LaRh2Zn3 in P6/mmm / SOGGA / unit cell volume: 101.1 Å³ / number of formula units Z: 1 / volume per atom: 16.86 Å³
tetragonal Pb2CoN2 in I4/mmm, no. 139 / GGA-PBEsol (remark: not the ground state) / unit cell volume: 166.5 Å³ / number of formula units Z: 2 / volume per atom: 16.65 Å³
Li4ErTm3Te8 in R-3m / r2SCAN+rVV10 / cell volume V (hexagonal axes): 1328 Å³ / number of atoms in the cell: 48
Ta3Au2 in I4/mmm / HSE06 / cell volume V: 175.3 Å³ / number of formula units Z: 2
monoclinic Cu2CdGeSTe3 in Cm, no. 8 / PET-MAD-S 1.6 (machine-learned potential) / conventional cell volume: 419.4 Å³ / number of formula units Z: 2
CrRhAu in P4/nmm / r²SCAN (remark: not the ground state; doubtful) / cell volume V: 85.90 Å³ / number of atoms in the cell: 6
hexagonal WMo2S6 in P-6m2, no. 187 / r2SCAN+rVV10 / cell volume V: 167.8 Å³ / number of formula units Z: 1
Ni2Fe2CoPd2 in Pm / EAM (force field) / cell volume V (14 atoms): 173.8 Å³
In2GaBP4 in Amm2 / HSE06 / unit-cell volume: 647.2 Å³ / number of formula units Z: 4 / volume per atom: 20.23 Å³
orthorhombic VCrB4 in Pmma, no. 51 / MACE-MPA-0 (machine-learned potential) / unit cell volume (Z = 2): 92.19 Å³
orthorhombic Zr4RuRh3 in Amm2, no. 38 / HSE06 / cell volume (Z = 2): 283.4 Å³ / volume per atom: 17.71 Å³
BeZnCd2Se4 in P-42m / r2SCAN+D4 / conventional cell volume: 189.8 Å³ / number of formula units Z: 1
rhombohedral Ba2Ag7 in R-3m, no. 166 / r²SCAN / conventional cell volume (hexagonal axes): 1283 Å³ / number of formula units Z: 6
rhombohedral YInSTe in R3m, no. 160 / r²SCAN / unit cell volume (hexagonal axes, Z = 3): 368.2 Å³
orthorhombic As2Sb2SeSTe4 in Imm2, no. 44 / PET-OMat-S (machine-learned potential) / unit-cell volume: 555.2 Å³ / number of formula units Z: 2
KLaZr2O6 in I-42m / MACE-MPA-0 (machine-learned potential) / cell volume: 285.2 Å³ / number of atoms in the cell: 20 / volume per atom: 14.26 Å³
tetragonal Pr2CuSb4 in P-4m2, no. 115 / GGA-PBEsol / unit cell volume: 182.7 Å³ / number of atoms in the cell: 7
Ca2Rh3 in Cmce / r²SCAN / volume of the unit cell: 406.2 Å³ / number of formula units Z: 4
CuAu-ordered CuGaS2 / GGA-PBEsol / conventional cell volume: 73.02 Å³ / number of atoms in the cell: 4 / volume per atom: 18.26 Å³
orthorhombic AgHgSBr in Pmma, no. 51 / r2SCAN+rVV10 / conventional cell volume (Z = 4): 417.0 Å³
monoclinic ScTaO3S in Cm, no. 8 / r2SCAN+rVV10 / volume of the conventional unit cell: 321.1 Å³ / number of formula units Z: 4
B2 YSb / HSEsol / conventional cell volume (Z = 1): 53.01 Å³
monoclinic Sc3Co6In2Ga in C2/m, no. 12 / HISS+SOC / volume of the conventional unit cell: 332.2 Å³ / number of atoms in the cell: 24
monoclinic Cs2CuBSe3 in C2/c, no. 15 / GGA-PBE / unit cell volume (28 atoms): 1105 Å³
tetragonal YNbO4 in I4_1/amd, no. 141 / PET-MAD-S 1.6 (machine-learned potential) / unit-cell volume (24 atoms): 349.2 Å³
hexagonal Zr2Cu3Zn in P6_3/mmc, no. 194 / r²SCAN / unit cell volume: 185.0 Å³ / number of atoms in the cell: 12
triclinic CsCrO3F in P-1, no. 2 / r²SCAN / unit cell volume (12 atoms): 233.0 Å³ / volume per atom: 19.42 Å³
PtAuCuIn in F222 / r²SCAN / volume of the unit cell (16 atoms): 256.8 Å³
high-temperature tetragonal NbPO5 / r²SCAN / unit cell volume: 170.0 Å³ / number of atoms in the cell: 14
rhombohedral NiHfS2 in R3m, no. 160 / r2SCAN+rVV10 / unit cell volume (hexagonal axes, 12 atoms): 205.6 Å³
L-SbOF in Pnma / r2SCAN+rVV10 / unit-cell volume (12 atoms): 193.4 Å³
rhombohedral GaAl4As4Sb in R3m, no. 160 / PET-MAD-S 1.6 (machine-learned potential) / unit cell volume (hexagonal axes): 721.5 Å³ / number of formula units Z: 3 / volume per atom: 24.05 Å³